DFT results

Heusler Co2MnSi, +4.5% biaxial strain in (110), no Poisson relaxation by PBEsol+DMFT => computed band gap 0.00 eV [experiment: unstrained Co2MnSi (full-Heusler, Fm-3m): band gap 0 eV (metallic, no gap)]
In2Bi (P63/mmc), (10-10) surface by r2SCAN+rVV10 (remark: perhaps lowered by a distortion) => γ_surf 0.48 J m-2